DFT results

When C₁₄H₃₀CoN₂O₁₆ (100) (space group P-1, No. 2) (terminated by O over O and CH₄O) is calculated with r²SCAN+U+rVV10, the site-projected magnetic moment of the outermost Co atoms is 2.64 μ_B.

We ran r²SCAN+rVV10 on KBe₆I₁₃ (14-50) (space group R-3, No. 148) (remark: perhaps lowered by a distortion) and found that its surface energy σ is 0.21 J/m².

When K₂Ca₂I₅Br (space group P1, No. 1) is calculated with PBEsol, the speed of sound (shear waves, polycrystal) is 1.121 km/s and the Debye characteristic temperature from elastic data is 108.0 K.

When interstitial Zn in zincblende silicon carbide is calculated with DD-RSH-CAM (remark: further charges may be stable), the (+2/+1) level relative to the valence band maximum is 2.29 eV, the (+2/+1) level's depth below the conduction band minimum is 0.17 eV and the (+1/0) level's depth below the conduction band minimum is 0.04 eV.

We ran r²SCAN+U shifted to the HSE06 gap on gammaII-lithium iron silicate and found that its photon energy hν at the 1 per micron onset of direct absorption is 4.09 eV, its calculated E_onset − Eg is 0.34 eV, its photon energy hν at the 10 per micron onset of direct absorption is 5.64 eV, its direct absorption coefficient at 589 nm is 0.00 per μm and its ideal solar cell efficiency for a 0.5 μm thick absorber with direct absorption only is 0.0 %.

We ran r²SCAN on CsRhF6 (space group R-3) and found that its electron effective mass is 34.00 m_e.

We ran HSE06 + SOC on Ca₃Ga₂As₄ (space group Pnnm, No. 58) and found that its Seebeck coefficient at zero doping and T = 600 K is -218 μV/K and its Seebeck coefficient at zero doping and T = 900 K is -179 μV/K.

When GaCrNbO₆ (100) (space group P4₂nm, No. 102) (terminated by 3 O over GaCrNb, from the bulk band edges) is calculated with HSE06, the surface ionization potential (IP) is 8.31 eV.